First-principles data

Within HSE06+D3(BJ), C14H6Br2O2 (space group P-1, No. 2) (at 4 GPa) is found to have a calculated band gap of 1.91 eV.
Within MACE-MPA-0 (machine-learned potential), ScGa3Al3N7 (space group Cm) (-4.5% uniaxial strain along [010]) is found to have an energy relative to the unstrained cell of 19.44 meV/atom and a uniaxial stress, positive in tension of -12.36 GPa.
ThCu2P2 (space group P-3m1) was studied in DFT-HSE06, where its magnetic moment equals 0.00 μB per atom.
La6Ga2C (space group P21/c) was studied in DFT-r2SCAN, where its mean Bader charge (La) equals 0.94 e, its mean Bader charge (Ga) equals -1.83 e and its mean Bader charge (C) equals -1.99 e.
Within DFT-HSE06, negative charge carriers (e⁻) in Ba3Tb2O5Cl2 (space group I4/mmm, No. 139) is found to have a Seebeck coefficient at 600 K (doping 1e+18 per cm³) of -538 μV/K, a Seebeck coefficient at 600 K (doping 1e+19 per cm³) of -342 μV/K, a Seebeck coefficient at 600 K (doping 1e+20 per cm³) of -158 μV/K and a Seebeck coefficient at 600 K (doping 1e+21 per cm³) of -50 μV/K.
CaAu3Ga (space group Pa-3) was studied in DFT-r2SCAN, where its quadrupole coupling size (Ga) equals 26.3 MHz and its highest NQR line (Ga) equals 13.1 MHz.
α-GeTe (space group R3m) (-1.6% biaxial strain in the (10-10) plane) was studied in DFT-PBEsol, where its lowest optical phonon at the zone centre (negative if imaginary) equals 72.20 cm⁻¹, its mean lattice thermal conductivity at 300 K equals 4.374 W/(m K) and its mean lattice thermal conductivity at 300 K with a single isotope of each element equals 4.473 W/(m K). In experiments on unstrained GeTe (R3m), the thermal conductivity is 8 W/(m K) (300 K).
Within DFT-r2SCAN, LaYPdAu (space group Amm2) is found to have a width of hyperbolic range of 0.00 eV and a mean interband ε2 from 800 to 2500 nm of 34.